Calculated properties

Formula  Symmetry  Functional  ΔE$_{hull}$ [meV atom⁻¹]  Cohesive energy [eV/atom]  ρ [g/cm3]
Ca$_6$N$_3$HBr$_2$  P-3m1  r²SCAN  6  4.06  3.25